Computed values

Compound & Space group & Case & experiment & Theory & Remark & Result \\
\hline
Na₈SnSi₆O₁₈ & No. 166 & conduction electrons & - & HSE06 + spin-orbit coupling & - & maximum S²σ/τ at room temperature 2.9 ×10¹⁰ W/(m K² s); maximum S²σ/τ at 600 K 7.9 ×10¹⁰ W/(m K² s); maximum S²σ/τ at 900 K 14 ×10¹⁰ W/(m K² s) \\
RbPuO(PO4) & C2/c & - & - & r2SCAN & - & magnetization M 0.50 Bohr magnetons per atom \\
Y₄RuZn & No. 15 & - & - & r2SCAN & - & ρλ product along the least favorable axis 35.3 ×10⁻¹⁶ Ω m²; current spin polarization -7 % \\
YNiIr2B & P4/mmm & - & - & r2SCAN & - & Re(ε) at 633 nm 6.9; absorptive part ε2 of the complex permittivity for 633 nm light 25 \\
LaPt₆Ge₃Si & No. 187 & - & - & r2SCAN & - & reflectivity for light of wavelength 450 nm 47 %; reflectivity for light of wavelength 550 nm 45 %; reflectivity for light of wavelength 633 nm 49 %; reflectivity for light of wavelength 650 nm 49 % \\
PuOCl₂ & No. 71 & - & - & HSE06 & - & theoretical energy band gap 2.09 eV \\
ZrTi₂C & No. 65 & - & - & LDA & - & ΔHf -0.45 eV per atom \\
silver gallium telluride & No. 122 & - & - & r²SCAN's bands fitted to HSE06's (with spin-orbit coupling) & - & input bandgap (HSE06+SOC) 1.00 eV \\
BeB₂O₄ & No. 31 & - & - & r2SCAN & - & compression modulus 211 GPa \\
C₂H₁₀Cr₂N₂O₇ & No. 15 & - & - & r²SCAN+U+rVV10 shifted to the HSE06 gap & - & refractive index n at 589 nm for polarisation normal to (100) 1.93; real part of the refractive index for E ∥ b at 589 nm 1.98; refractive index along the c axis at 589 nm 2.03 \\
Zn2SnSiAs4 & I-4 & - & - & r2SCAN & signs depend on the cell's orientation & piezoelectric strain constant d14 1.0 pC/N; piezoelectric strain constant d15 -0.3 pC/N; piezoelectric strain constant d31 -0.6 pC/N; piezoelectric strain constant d36 2.1 pC/N \\
Mg₂PtZn & No. 59 & - & - & r2SCAN & - & volume-normalised absorption cross-section of a small spherical particle in water over 400–700 nm 21 μm²/μm³; volume-normalised absorption cross-section of a small spherical particle in water over 700–1350 nm 3.0 μm²/μm³ \\
Y₂Zn₂AsSbO₂ & No. 99 & - & - & r2SCAN & - & ΔHf -1.95 eV per atom \\
Mg₃ZnO₄ & No. 123 & for T = 300 K & - & r2SCAN & - & wavenumber below which vibrational modes carry 50% of the heat current 87 cm-1; wavenumber below which vibrational modes carry 90% of the heat current 354 cm-1 \\
Ca2BiVO6 & Cmc21 & - & - & r2SCAN & - & frequency of the strongest Raman-active phonon 849 cm-1; Raman peak area percent (strongest line) 22; scattering efficiency of the strongest Raman-active phonon 220 ×10⁻⁹ per cm per sr; total Raman scattering efficiency S 970 ×10⁻⁹ per cm per sr; isotropic average of the electronic dielectric tensor 3.85 \\
Sc₅CCl₈ & No. 12 & - & - & r2SCAN & - & spectral width of the indefinite-permittivity range 0.54 eV; average interband dielectric loss factor ε″ over the 800–2500 nm band 2.9 \\
NiSnSb₂ & No. 2 & - & - & r2SCAN & - & volume 23.9 Å³ per atom \\
NbPd₆In & No. 123 & - & - & r2SCAN & - & volume-normalised absorption cross-section of a small spherical particle in water over 400–700 nm 9.6 μm²/μm³; volume-normalised absorption cross-section of a small spherical particle in water over 700–1350 nm 2.6 μm²/μm³ \\
RaNbF₆ & No. 12 & - & - & HSE06 & - & theoretical minimum direct energy gap 2.30 eV \\
BaAlBr₆ & No. 225 & at 1.5 GPa & - & MS-B86bl & - & DOS near EF (about ±0.2 eV) 1.319 states/eV per atom \\
B2 iron monosilicide & - & ε_biax = +2% in the (111) plane & unstrained FeSi (phase not stated): band gap = 0.05 eV (100 to 170 K, transport gap from intrinsic conductivity, intrinsic conductivity Arrhenius fit) & HSE06 & - & theoretical energy band gap 0.00 eV \\
beta-diantimony tetroxide & No. 15 & conduction electrons & - & r²SCAN + spin-orbit coupling & - & maximum S²σ/τ at room temperature 7.9 ×10¹⁰ W/(m K² s); maximum S²σ/τ at 600 K 18 ×10¹⁰ W/(m K² s); maximum S²σ/τ at 900 K 28 ×10¹⁰ W/(m K² s) \\
CaCo₄Sn₆(001) surface & No. 121 & 13.9 Å thick film & - & PBEsol & - & workfunction 4.55 eV \\
magnesia & No. 225 & - & static permittivity = 9.65 (periclase, at 1 MHz) & r2SCAN & - & static dielectric constant κ 9.8 \\